With r2SCAN+SOC, we obtain for electrons in the conduction band of orthorhombic Ba2Cu3P4 (Ibam) (remark: The undoped crystal's own electrons and holes change the coefficient by 10 μV/K or more up to 10²¹ per cm³ at 300 K, up to 10²¹ at 600 K and up to 10²¹ at 900 K, and the second set's often at heavier doping and lower temperature too. Those values, of which some even have their sign reversed, hang on the overlap, and on giving electrons and holes the same relaxation time. r2SCAN can close a real gap. HSE06 gives these bands no gap) a 300 K Seebeck coefficient when doped to 1e+18 carriers per cubic centimeter of 1 μV K⁻¹, a 300 K Seebeck coefficient when doped to 1e+19 carriers per cubic centimeter of 1 μV K⁻¹, a 300 K Seebeck coefficient when doped to 1e+20 carriers per cubic centimeter of 2 μV K⁻¹ and a 300 K Seebeck coefficient when doped to 1e+21 carriers per cubic centimeter of 9 μV K⁻¹.